{"compound": "TaOBr2Cl", "space_group": "C2/m", "method": "r2SCAN+rVV10", "effective mass of electrons [m0]": 3.10}
{"compound": "Cs6Br2ClF3", "space_group": "C2/m", "method": "r2SCAN+rVV10", "effective mass of electrons [m0]": 0.41}
{"compound": "lithium dysprosium tetraphosphate", "space_group": "C2/c", "method": "r2SCAN", "effective mass of electrons [m0]": 0.54}
{"compound": "Sc3TaO7", "space_group": "C2221", "method": "TASK", "effective mass of electrons [m0]": 1.44}
{"compound": "C10H8CoN2O6V2", "space_group": "P-1", "method": "r2SCAN+rVV10", "effective mass of electrons [m0]": 12.00}
{"compound": "LiGeBiS3", "space_group": "P3m1", "method": "GAM", "effective mass of electrons [m0]": 0.40}
{"compound": "C12H6S6", "space_group": "C2/c", "system": "on the lattice of C12H6Se6", "method": "r2SCAN+D3(BJ)-ATM+SOC", "effective mass of electrons [m0]": 2.29}
{"compound": "NiMn5O12", "space_group": "C2/m", "method": "r2SCAN+U+rVV10", "effective mass of electrons [m0]": 3.10}
{"compound": "NbOF3", "space_group": "Immm", "method": "r2SCAN+rVV10", "effective mass of electrons [m0]": 0.55}
{"compound": "Sc2Se2Te", "space_group": "Immm", "method": "HSE06", "effective mass of electrons [m0]": 0.52}
{"compound": "PrGdCu2O2S2", "space_group": "P4mm", "method": "r2SCAN", "effective mass of electrons [m0]": 0.42}
{"compound": "BiAsS3", "space_group": "Pmn21", "method": "r2SCAN+D3(BJ)", "remark": "doubtful", "effective mass of electrons [m0]": 0.60}
{"compound": "Al3In2N5", "space_group": "Immm", "method": "LDA", "remark": "doubtful", "effective mass of electrons [m0]": 0.32}
{"compound": "Hg2Nb2O7", "space_group": "Fd-3m", "method": "r2SCAN", "effective mass of electrons [m0]": 0.27}
{"compound": "Rb2VBr6", "space_group": "Immm", "method": "r2SCAN+U+rVV10", "effective mass of electrons [m0]": 1.60}
{"compound": "cesium superoxide", "space_group": "C2/m", "method": "r2SCAN", "effective mass of electrons [m0]": 2.10}
{"compound": "Fr3CsBr4I4", "space_group": "Amm2", "method": "SOGGA", "effective mass of electrons [m0]": 0.82}
{"compound": "Ba3MgO4", "space_group": "Cmmm", "method": "LDA", "effective mass of electrons [m0]": 0.57}
{"compound": "RbPbSbCl6", "space_group": "P312", "method": "MVS", "effective mass of electrons [m0]": 0.89}
{"compound": "NaSc(HPO4)2", "space_group": "Cc", "method": "r2SCAN", "effective mass of electrons [m0]": 33.00}
{"compound": "InGaAl5P7", "space_group": "R3m", "system": "-1% biaxial strain in the (0001) plane", "method": "r2SCAN", "effective mass of electrons [m0]": 0.33}
{"compound": "YAuOSe", "space_group": "Cmme", "method": "r2SCAN", "effective mass of electrons [m0]": 0.74}
{"compound": "CoS6F2", "space_group": "P-1", "method": "r2SCAN+rVV10", "effective mass of electrons [m0]": 18.00}
{"compound": "C14H14BrNO2", "space_group": "Cc", "method": "r2SCAN+rVV10", "effective mass of electrons [m0]": 6.10}
{"compound": "Sr2Ti4O9F2", "space_group": "C2/m", "method": "r2SCAN", "effective mass of electrons [m0]": 2.60}
{"compound": "Rb3La3NpO8", "space_group": "R-3m", "method": "r2SCAN", "effective mass of electrons [m0]": 3.90}
{"compound": "Tl2CdF4", "space_group": "I4/mmm", "method": "r2SCAN", "effective mass of electrons [m0]": 0.57}
{"compound": "Hg3Zn2S5", "space_group": "I-4m2", "method": "r2SCAN", "effective mass of electrons [m0]": 0.08}
{"compound": "LiSbSiO5", "space_group": "C2/c", "method": "r2SCAN", "effective mass of electrons [m0]": 0.47}
{"compound": "LaBN2", "space_group": "R-3m", "method": "TASK", "effective mass of electrons [m0]": 1.72}
{"compound": "GdHPo", "space_group": "P-6m2", "method": "r2SCAN", "effective mass of electrons [m0]": 2.40}
{"compound": "Cs6H2ClF3", "space_group": "C2/m", "method": "r2SCAN+rVV10", "effective mass of electrons [m0]": 0.81}